Crystal	Space group	Case	Theory	Remark	Mean lattice thermal conductivity in r2SCAN+U at 300 K [W/(m K)]
Mg<sub>4</sub>VO<sub>5</sub>	R-3m, #166	temperature: 300	Boltzmann equation in r2SCAN+U	without scattering by spins	23.8